| compound | symmetry | case | method | result |
|---|---|---|---|---|
| OsS2Br12 | C2/m | at 1.5 GPa | HSE06 | total magnetic moment per atom 0.1 μ_B/atom |
| Cs2OsO4 | Cmcm | - | r2SCAN+rVV10 shifted to the HSE06 gap | computed optical absorption onset relative to E_g 0.12 eV; direct absorption onset at α = 10 μm⁻¹ 2.72 eV; direct optical absorption coefficient α at λ = 589 nm 0.00 per μm; η_max of an ideal 0.5 μm thick solar cell (direct transitions only) 5.1 % |
| CoNbRuSc | No. 99 | - | r2SCAN | abs(C_Q) for Nb 19.0 MHz; highest nuclear quadrupole resonance frequency of niobium 3.16 MHz; EFG V_zz (Co) 0.86 ×10²¹ V/m²; Co quadrupolar asymmetry parameter η_Q 0.00; abs(C_Q) for Co 8.77 MHz; highest nuclear quadrupole resonance frequency of cobalt 1.88 MHz |
| AlIr₂O₁₂Sr₆ | No. 12 | - | r2SCAN | phonon free energy at 50 K 55 meV atom⁻¹; phonon free energy at 100 K 53 meV atom⁻¹; phonon free energy at 200 K 42 meV atom⁻¹; phonon free energy at 298 K 22 meV atom⁻¹; phonon free energy at 600 K -77 meV atom⁻¹; phonon free energy at 1000 K -265 meV atom⁻¹ |